DFT results

Crystal; Symmetry; Method; Result
RbCaSb; P4/nmm, No. 129; r2SCAN+rVV10; volume of the conventional unit cell (Z = 2) 241.7 Å³
hexagonal ZrP; -; MS-B86bl; "unit cell volume 149.4 Å³; number of formula units Z 4"
CaBi₂Te₄; R3̄m, No. 166; r²SCAN; "unit cell volume (hexagonal axes) 748.6 Å³; number of atoms in the cell 21"
InGaSb₂; P3m1, No. 156; PBEsol+D3(BJ); "unit cell volume 121.5 Å³; number of formula units Z 1"
C₁₆H₁₁N₂OP; P1̄, No. 2; r2SCAN+rVV10; volume of the unit cell (62 atoms) 615.0 Å³
In3Al2As4P; Imm2; GGA-PBE; "unit cell volume 527.6 Å³; number of formula units Z 2; volume per atom 26.38 Å³"
Rb₃Li₂I₅; Immm, No. 71; PET-OMAD-S (machine-learned potential); "cell volume V 736.2 Å³; number of formula units Z 2"
PdZrTe₂; P2₁/c, No. 14; r2SCAN+rVV10; "volume of the conventional unit cell 432.3 Å³; number of atoms in the cell 16"
Ba₇SrGe₄As₈; P1, No. 1; PBEsol+D3(BJ); "unit cell volume 574.9 Å³; number of formula units Z 1"
CrFeZnIn; P4mm, No. 99; SevenNet-0 (machine-learned potential); "cell volume V (Z = 1) 59.45 Å³; volume per atom 14.86 Å³"
CaTaNO₂; I4/mcm, No. 140; WC; "unit-cell volume (Z = 4) 241.6 Å³; volume per atom 12.08 Å³"
NiFeTi3Mo17S39; P1; r²SCAN; "unit cell volume 1121 Å³; number of formula units Z 1; volume per atom 18.38 Å³"
Cs3SnCl7; P4/mbm; r2SCAN+rVV10; "unit cell volume 726.7 Å³; number of atoms in the cell 22"
Pt₃B₂; R3̄c, No. 167; MS-B86bl; unit cell volume (hexagonal axes, Z = 6) 362.4 Å³
GaAl₃Sb₄; P4̄m2, No. 115; DFT-LDA; "volume of the conventional unit cell 228.5 Å³; number of formula units Z 1"
Zr₂N; P3̄m1, No. 164; GGA-PBEsol; volume of the unit cell (Z = 1) 47.89 Å³
Cu₄As; I4/m, No. 87; DFT-LDA; "unit cell volume 119.6 Å³; number of atoms in the cell 10; volume per atom 11.96 Å³"
Zr₂Mn₃Fe; C2, No. 5; r²SCAN; cell volume (12 atoms) 190.7 Å³
CsTl₃Br₄; Cmmm, No. 65; r2SCAN+rVV10; unit cell volume (16 atoms) 617.1 Å³
Ca₆SiGeN₂; Fm3̄m, No. 225; LAK; "cell volume V 892.5 Å³; number of formula units Z 4; volume per atom 22.31 Å³"
Zn₃STe₂; P3m1, No. 156; Stillinger-Weber (force field); volume of the unit cell (Z = 1) 153.0 Å³
CaPtSiO₅; P1̄, No. 2; r²SCAN; "cell volume V 185.0 Å³; number of atoms in the cell 16"
CaAg2S2; P-3m1; r²SCAN; "unit-cell volume 103.6 Å³; number of formula units Z 1"
Mg₂Hg₄Se₅S; Cm, No. 8; HSE; "unit-cell volume 665.7 Å³; number of formula units Z 2"